crystal, space group, case, theory, "phonon-limited electrical resistivity at 300 K (r2SCAN, including any spin-orbit correction) [micro-ohm cm]", conduction-electron mean free path at 300 K calculated with r2SCAN plus any correction for spin-orbit interaction [nm]
zirconium copper silicide ZrCuSi2, P4/nmm, spin-orbit: if heavy, "phonons alone in r2SCAN, at 300 K", 22.78, 7.8
ScSiSe, P4/nmm, spin-orbit: if heavy, "phonons alone in r2SCAN, at 300 K", 23.62, 7.1